First-principles data

* HfZr$_{4}$N$_{6}$ [Cmcm, orthorhombic]: DFT (r2SCAN) states at Fermi level with spin-orbit coupling 0.24 per eV per atom, cohesive energy with spin-orbit coupling 7.03 eV/atom
* Si-I, substitutional Se atom adjacent to a Cl interstitial defect: hybrid DFT (HSE06) binding energy (positive if they attract) (Se_Si(0) + Cl_i(+1) → Se_Si–Cl_i(+1)) 1.57 eV, binding energy (positive if they attract) (Se_Si(0) + Cl_i(0) → Se_Si–Cl_i(0)) 1.57 eV
* MnVO4 [Imma]: r2SCAN+U rms displacement at 298 K (O, a) 0.071 Å, rms displacement at 298 K (O, b) 0.075 Å, rms displacement at 298 K (O, c) 0.091 Å
* Ti$_{2}$Mg [I4/mmm, tetragonal]: DFT (PBEsol) lowest optical phonon at the zone centre (negative if imaginary) 150.4 cm⁻¹